Computed values

With PBE, we obtain for CuIr [P4/mmm] a N(E) within ~0.2 eV of E_F of 1.517 states/eV per atom, a polarization-averaged intraband plasma energy of 7.536 eV, an intraband plasma energy for polarisation parallel to the basal plane of 8.108 eV, a c-axis unscreened plasma energy of 6.238 eV, a (ρλ)_avg over directions of 4.367 10⁻¹⁶ Ω m² and a ρ_0λ within the basal plane of 4.015 10⁻¹⁶ Ω m².
With r2SCAN, we obtain for WSi [Pm-3m] (at the lattice parameters of RuSi) a N(E) within ~0.2 eV of E_F of 0.930 states/eV per atom, a mean magnitude of the group velocity on the Fermi surface of 5.308 10⁵ m/s, a polarization-averaged intraband plasma energy of 9.113 eV and a (ρλ)_avg over directions of 3.979 10⁻¹⁶ Ω m².
With PBEsol, we obtain for Ru2Cu3Al5 [C2/m] a N(E) within ~0.2 eV of E_F of 0.379 states/eV per atom, a G_H of 78.55 GPa and a Young's modulus (Voigt–Reuss–Hill average) of 202.9 GPa.
Calculations on CuAl6 [R-3] with PBE yield a N(E) within ~0.2 eV of E_F of 0.371 states/eV per atom.
Calculations on LaCu2Si2 [I4/mmm] with r2SCAN yield a N(E) within ~0.2 eV of E_F of 0.272 states/eV per atom, a polarization-averaged intraband plasma energy of 4.966 eV, an intraband plasma energy for polarisation parallel to the basal plane of 4.960 eV, a c-axis unscreened plasma energy of 4.978 eV, a (ρλ)_avg over directions of 15.43 10⁻¹⁶ Ω m² and a ρ_0λ within the basal plane of 16.25 10⁻¹⁶ Ω m².
With PBEsol, we obtain for TaV2CN2 [P3m1] a N(E) within ~0.2 eV of E_F of 0.508 states/eV per atom, a G_H of 217.2 GPa, a Young's modulus (Voigt–Reuss–Hill average) of 534.6 GPa, a C11 of 592.0 GPa, a C12 of 205.6 GPa and a C13 of 137.0 GPa.
With r²SCAN+D3(BJ), we obtain for NbTi3Si4 [Pmmm] a N(E) within ~0.2 eV of E_F of 0.526 states/eV per atom.
With PBEsol+D3, we obtain for PbHg3SeTe3 [P4/mmm] (at the lattice parameters of CdHg3SeTe3) (remark: doubtful) a N(E) within ~0.2 eV of E_F of 0.413 states/eV per atom.
Calculations on a 2D slab of CuAl2S4 (bilayer, parallel stacking, S above subsurface S) with PBE+D3 yield a N(E) within ~0.2 eV of E_F of 0.303 states/eV per atom and an interlayer binding energy E_b of the two sheets of 0.769 J m-2.
With PBE, we obtain for ScAuGe [P63mc] (-1% biaxial strain in the (0001) plane) (remark: doubtful) a N(E) within ~0.2 eV of E_F of 0.178 states/eV per atom.
With PBEsol, we obtain for Hg4P [R-3m] a N(E) within ~0.2 eV of E_F of 0.454 states/eV per atom.
With r2SCAN, we obtain for Mo3NbN4 [P4/mmm] a N(E) within ~0.2 eV of E_F of 0.681 states/eV per atom.
With WC, we obtain for Ti2MoCN2 [P3m1] (at the lattice parameters of Ti2HfCN2) a N(E) within ~0.2 eV of E_F of 0.516 states/eV per atom.
Calculations on LiGa2Sn [Fm-3m] (on the lattice of LiAg2Sn) with PBEsol (remark: doubtful) yield a N(E) within ~0.2 eV of E_F of 0.501 states/eV per atom and a mean magnitude of the group velocity on the Fermi surface of 9.482 10⁵ m/s.
Calculations on nickeline (NiAs) [P6_3/mmc] (uniaxial [0001] strain of -1.5%) with PBEsol yield a N(E) within ~0.2 eV of E_F of 0.575 states/eV per atom, a mean magnitude of the group velocity on the Fermi surface of 5.597 10⁵ m/s, a polarization-averaged intraband plasma energy of 6.561 eV, an intraband plasma energy for polarisation parallel to the basal plane of 6.579 eV, a c-axis unscreened plasma energy of 6.527 eV and a (ρλ)_avg over directions of 7.887 10⁻¹⁶ Ω m².
With PBEsol, we obtain for Zr2P2S [P-3m1] (remark: doubtful: it relaxed to a cell whose proportions differ from the given one's by over 8%) a N(E) within ~0.2 eV of E_F of 0.537 states/eV per atom, a C11 of 112.3 GPa, a C12 of 55.36 GPa, a C13 of 73.77 GPa, a C33 of 168.4 GPa and a C44 of -339.8 GPa.
Calculations on CaCu5-type LaCu5 with r2SCAN yield a N(E) within ~0.2 eV of E_F of 0.643 states/eV per atom.
With PBE, we obtain for silver subfluoride (Ag2F) [P-3m1] (+1% uniaxial strain along [1-100]) a N(E) within ~0.2 eV of E_F of 0.121 states/eV per atom.
With r2SCAN, we obtain for NiAl2 [P-3m1] a N(E) within ~0.2 eV of E_F of 0.356 states/eV per atom, a mean magnitude of the group velocity on the Fermi surface of 6.637 10⁵ m/s, a polarization-averaged intraband plasma energy of 6.377 eV, an intraband plasma energy for polarisation parallel to the basal plane of 6.312 eV, a c-axis unscreened plasma energy of 6.506 eV and a (ρλ)_avg over directions of 9.799 10⁻¹⁶ Ω m².
With r2SCAN, we obtain for Ta2RuAl [I4/mmm] a N(E) within ~0.2 eV of E_F of 0.972 states/eV per atom, a mean magnitude of the group velocity on the Fermi surface of 4.059 10⁵ m/s, a polarization-averaged intraband plasma energy of 5.706 eV, an intraband plasma energy for polarisation parallel to the basal plane of 5.702 eV, a c-axis unscreened plasma energy of 5.715 eV and a (ρλ)_avg over directions of 7.561 10⁻¹⁶ Ω m².
With PBEsol, we obtain for TaRuCo2 [P4/mmm] a N(E) within ~0.2 eV of E_F of 1.012 states/eV per atom, a mean magnitude of the group velocity on the Fermi surface of 3.288 10⁵ m/s, a G_H of 141.8 GPa, a Young's modulus (Voigt–Reuss–Hill average) of 364.4 GPa, a C11 of 403.9 GPa and a C12 of 253.8 GPa.
With PW91, we obtain for RuCuTi2 [P4/mmm] (at the lattice parameters of RuCuAl2) a N(E) within ~0.2 eV of E_F of 0.908 states/eV per atom and a mean magnitude of the group velocity on the Fermi surface of 2.700 10⁵ m/s.
With r2SCAN, we obtain for TiSnS4 [Cmmm] a N(E) within ~0.2 eV of E_F of 0.079 states/eV per atom.
Calculations on rock salt TiN (at 4.5 gigapascals) with PBEsol yield a N(E) within ~0.2 eV of E_F of 0.396 states/eV per atom, a mean magnitude of the group velocity on the Fermi surface of 7.421 10⁵ m/s, a polarization-averaged intraband plasma energy of 8.012 eV and a (ρλ)_avg over directions of 5.904 10⁻¹⁶ Ω m². As measured, TiN (Fm-3m) at ambient pressure has a plasma energy of 7 eV.
With PBE, we obtain for C15 ZrMo2 [Fd-3m] a N(E) within ~0.2 eV of E_F of 0.561 states/eV per atom.
With LDA+SOC, we obtain for IrCuAl2 [P4/mmm] a N(E) within ~0.2 eV of E_F of 0.275 states/eV per atom.
With PBEsol, we obtain for TiZr2NbN4 [P-6m2] (at the lattice parameters of HfZr2NbN4) a N(E) within ~0.2 eV of E_F of 0.429 states/eV per atom.
With PBE+rVV10L, we obtain for hexagonal close-packed Y (+1.5% biaxial strain parallel to (11-20)) a N(E) within ~0.2 eV of E_F of 2.032 states/eV per atom, a mean magnitude of the group velocity on the Fermi surface of 2.501 10⁵ m/s, a polarization-averaged intraband plasma energy of 3.867 eV, a (ρλ)_avg over directions of 10.49 10⁻¹⁶ Ω m², a ΔE vs. the undeformed cell of 3.906 meV/atom and a mean in-plane normal stress in the tension-positive convention of 1.280 GPa.
With vdW-DF2, we obtain for WMoGeSi [Pmm2] a N(E) within ~0.2 eV of E_F of 0.429 states/eV per atom and a mean magnitude of the group velocity on the Fermi surface of 3.727 10⁵ m/s.
Calculations on Hf2Ge [I4/mcm] with WC yield a N(E) within ~0.2 eV of E_F of 0.392 states/eV per atom.
Calculations on CsCl-type CoFe with PBEsol yield a N(E) within ~0.2 eV of E_F of 0.680 states/eV per atom, a mean magnitude of the group velocity on the Fermi surface of 3.997 10⁵ m/s, a spin polarization near E_F of -54.40 % and a highest spin moment of any atom of 2.762 Bohr magnetons. Measurements on it find an ordered moment of 2.9 μB (for Fe, ordered alloy, neutron diffraction and magnetometer).
Calculations on NaCl-type ScAs with r2SCAN yield a N(E) within ~0.2 eV of E_F of 0.108 states/eV per atom, a polarization-averaged intraband plasma energy of 2.582 eV and a (ρλ)_avg over directions of 52.87 10⁻¹⁶ Ω m².